With r2SCAN+rVV10, we obtain for Ba2SrSbN (P4/mmm) a field gradient Vzz (Ba) of -30.7 ×10²¹ V/m², a field gradient's asymmetry (Ba) of 0.02, a quadrupole coupling size (Ba) of 175 MHz, a highest NQR line (Ba) of 87.5 MHz, a field gradient Vzz (Sr) of -21.7 ×10²¹ V/m² and a field gradient's asymmetry (Sr) of 0.00.